First-principles data

With B3LYP, we obtain for ordered PbZr₀.₁₂₅Ti₁.₈₇₅O₆ (Cm, #8) a formation energy of -2.5 eV per atom.

Calculations on VIrSi (P-6m2) with r2SCAN yield a wavelength (dip in reflectance) of 570 nm and a reflectance (dip in reflectance) of 49 %.

With HSE06 + spin-orbit coupling, we obtain for BaSi2P2 (P42mc) a undoped carriers of each sign (900 K) of 1.7e+16 per cm³.

With r²SCAN + spin-orbit coupling, we obtain for the potassium silver zinc chloride K₂AgZnCl₅ (Cmc2₁, #36) a valence spin splitting of 15 meV, a valence spin splitting coefficient α of 0.18 eV Å and a conduction spin splitting of 0.00 meV.

With linear response in r²SCAN, we obtain for Al3B4 (R-3m) (spin-orbit: if heavy) an electron-phonon coupling λ in r2SCAN, with any correction for spin-orbit coupling of 0.49.

Calculations on In₄SiS₄ (Cc, #9) with r²SCAN+rVV10 (remark: without LO-TO splitting) yield a highest zone-center phonon frequency of 518 cm⁻¹.

With r2SCAN, we obtain for the hafnium germanide Hf₅Ge₄ (Pnma, #62) (calculated at 600 K) (remark: metallic, and in good metals electrons carry most of the heat; the lattice part leaves out scattering by electrons, so may be too high) a lattice thermal conductivity within one 100 nm grain (a) of 1.5 W/(m K), a lattice thermal conductivity within one 100 nm grain (b) of 1.4 W/(m K) and a lattice thermal conductivity within one 100 nm grain (c) of 1.3 W/(m K).

With HSE06, we obtain for the barium scandium tantalum sulfide Ba₂ScTaS₆ (R3̄m, #166) a calculated band gap of 0.9 eV.

Calculations on RbCo₂SbCl₈ (R3̄, #148) with r²SCAN+U+rVV10 yield a distance to the next valence band of its spin of 0.08 eV.

Calculations on Ba₃Pt₈Ga intermetallic (R3m, #160) with r2SCAN yield a field gradient Vzz (Ga) of -7.33 ×10²¹ V/m², a field gradient's asymmetry (Ga) of 0.00, a quadrupole coupling size (Ga) of 30.3 MHz and a highest NQR line (Ga) of 15.1 MHz.

Calculations on the calcium lanthanum zinc silicide CaLaZn₂Si₂ (P3̄m1, #164) with r2SCAN yield an electrons per atom (filled shells, Si 3p) of 3.9 and a band centre from the Fermi level (filled shells, Si 3p) of -2.34 eV.

With PBEsol, we obtain for Sr₂Cu₂SSeF₂ (P4mm, #99) a formation energy of -2.1 eV per atom.

Calculations on La₂NiGa intermetallic (P2₁/m, #11) with r2SCAN yield an electrons per atom (filled shells, Ga 4s) of 1.2, a band centre from the Fermi level (filled shells, Ga 4s) of -6.27 eV, an electrons per atom (filled shells, Ga 4p) of 2.2 and a band centre from the Fermi level (filled shells, Ga 4p) of -1.72 eV.

With r2SCAN, we obtain for a (001)-oriented ordered In₀.₇₅Ga₀.₂₅N surface (Cm, #8) (outermost layer a half-occupied layer of In, subsurface In and N and, on the other side, outermost layer a half-occupied layer of In, subsurface N) a mean surface energy of 2.18 J/m² and a mean tensile surface stress averaged over directions of 0.0 N/m.

Calculations on the barium gold indium oxide Ba₂AuInO₄ (P4/mmm, #123) with r2SCAN yield a highest polar longitudinal frequency of 692 cm-1.

With r2SCAN, we obtain for Pd₂CuIn₃ intermetallic (P4/mmm, #123) a formation energy of -0.4 eV per atom.

With r²SCAN+rVV10, we obtain for a-Te-As-Sb (20 at.% As and 11 at.% Sb, balance Te) (remark: a learned potential made the glass; its conductivities tend to be high) a Cahill-Pohl minimum thermal conductivity at 300 K of 0.24 W/(m K), a Cahill-Pohl minimum thermal conductivity at high temperature of 0.24 W/(m K), a longitudinal speed of sound of 2.20 km/s and a transverse speed of sound of 1.17 km/s.

Calculations on the point defect As_Ga in chalcopyrite GaAs₀.₅P₀.₅ (I4̄2d, #122) with r²SCAN with HSE06 band edges yield a zero phonon line (electron capture at charge +1) of 1.15 eV, a relaxation energy (electron capture at charge +1) of 0.20 eV, a mean phonon energy (electron capture at charge +1) of 31 meV, a lower bound on the Huang Rhys factor (electron capture at charge +1) of 6.4, a classical barrier to nonradiative capture (electron capture at charge +1) of 1.13 eV and an emission peak if radiative (electron capture at charge +1) of 0.95 eV.

With r2SCAN, we obtain for a film of α-FeSi₂ on BP (110) an interface energy of 1.10 J/m².

Calculations on VWCoIr (Pmmm) with r2SCAN yield a formation energy of -0.2 eV per atom.

Calculations on C₁₅H₁₀Cl₂O (P1̄, #2) with r²SCAN+rVV10 yield an electrons per atom (filled shells, Cl 3p) of 5.1 and a band centre from the valence band top (filled shells, Cl 3p) of -3.11 eV.

With r2SCAN, we obtain for Y2MgPt3Si4 (P-4m2) a mean Bader basin volume (Y) of 15.2 Å³, a mean Bader basin volume (Mg) of 5.4 Å³, a mean Bader basin volume (Pt) of 26.3 Å³ and a mean Bader basin volume (Si) of 15.3 Å³.

Calculations on the thorium copper phosphide ThCu₂P₂ (P3̄m1, #164) with HSE06 yield a calculated least direct gap of 0.98 eV, a calculated band gap with spin-orbit coupling of 0.35 eV and a calculated least direct gap with spin-orbit coupling of 0.96 eV.

Calculations on BaLa₂Th(BO₃)₄ (P1̄, #2) with r2SCAN yield a volume of 13 Å³ per atom.